DFT results

GGA-PBEsol gives Ga3SeS (space group P2/m) an elastic Debye temperature of 304.6 K. HSE predicts that Lu3GeSe2 (space group Immm) has an elastic Debye temperature of 281.6 K. r²SCAN gives RaAgSH (space group P4/nmm) an elastic Debye temperature of 213.3 K. PET-OMAD-S (machine-learned potential) gives Au2ZnPt (space group I4/mmm) an elastic Debye temperature of 202.7 K. HSE gives Zn2Ru3Si (space group Cmmm) an elastic Debye temperature of 454.3 K. GGA-PBEsol gives GaNb2Ta (space group P4/mmm) an elastic Debye temperature of 363.2 K. DFT-LDA gives hcp ruthenium an elastic Debye temperature of 592.3 K. Experiment gives it a Debye temperature of 600 K (hexagonal, approximate).